First-principles data

Q: What does r2SCAN+U give for tetragonal NiTaO₄ (space group I4₁md)?
A: The unit cell volume (24 atoms) is 257.5 Å³ and the volume per atom is 10.73 Å³.

Task: estimate the PET-OMat-S+D3(BJ) (machine-learned potential) result for rhombohedral KNaSr₂Cl₆ (space group R3).
Answer: cell volume (hexagonal axes) 919.8 Å³ and number of atoms in the cell 30